At the MACE-MPA-0 (machine-learned potential) level, Au2AgSn [P4/mmm, tetragonal] shows a volume of the conventional unit cell of 79.78 Å³, a number of formula units Z of 1 and a volume per atom of 19.94 Å³.

According to r2SCAN, TaNi6Sn [P4/mmm, tetragonal] has a unit-cell volume (8 atoms) of 98.25 Å³ and a volume per atom of 12.28 Å³.

According to MACE-MPA-0 (machine-learned potential), RbCa4AsO3 [P-6m2, hexagonal] has a volume of the unit cell (Z = 1) of 224.7 Å³ and a volume per atom of 24.96 Å³.

At the PBEsol level, K2AlF6 [P-3m1] shows a cell volume V of 124.5 Å³ and a number of atoms in the cell of 9.

At the PET-OMAD-S+D3(BJ) (machine-learned potential) level, AgH4WNO4 [I-4, tetragonal] shows a unit cell volume of 270.9 Å³ and a number of atoms in the cell of 22.

According to PBEsol, Ca4Cd3Ag [Im-3m, cubic] has a unit-cell volume (16 atoms) of 418.2 Å³.

At the r2SCAN level, In2Al5P4As3 [R3m, rhombohedral] shows a unit cell volume (hexagonal axes, Z = 3) of 964.0 Å³.

According to SevenNet-l3i5+D3(BJ) (machine-learned potential), Ga6TeSe5 [Cm] has a unit-cell volume of 614.6 Å³ and a number of atoms in the cell of 24.

At the MACE-MPA-0 (machine-learned potential) level, CoPdSi2 [Pmn21] shows a unit-cell volume (Z = 2) of 105.7 Å³.

According to r2SCAN, ZrIrPdAl [F-43m] has a unit-cell volume of 259.3 Å³ and a number of atoms in the cell of 16.

According to BEEF-vdW, Nb2Ag [I4/mcm] has a volume of the unit cell (12 atoms) of 224.1 Å³ and a volume per atom of 18.68 Å³.

According to r2SCAN, bismuth phosphate [Pbcn, orthorhombic] has a conventional cell volume (24 atoms) of 293.8 Å³.